Formula, Space group, Functional, Result
Zr4Si2CN, P-3m1, DFT-PBEsol, volume 15.4 Å³ per atom
tetragonal Zr-Co-Al compound Zr2Co2Al, No. 127, DFT-r2SCAN, mean Bader charge (Zr) 1.39 e; mean Bader charge (Co) -1.37 e; mean Bader charge (Al) -0.04 e